First-principles data

With DFT (PBEsol), we obtain for LuLa3O6 (P3m1) (under uniaxial strain of +1.2% in the [0001] direction) (remark: without LO-TO splitting) a top optical phonon of 540 cm-1.
Calculations on ZnAgPdSc (F-43m) with MACE-MPA-0 (machine-learned potential) (remark: without LO-TO splitting) yield a top optical phonon of 192 cm-1.